Computed values

antiperovskite Sc3InN(100) slab
functional: RPBE
adsorption energy of whole N2 in RPBE: -3.00 eV

HfMo3C3(100) slab (Pm-3m)
functional: RPBE
adsorption energy of whole N2 in RPBE: -0.23 eV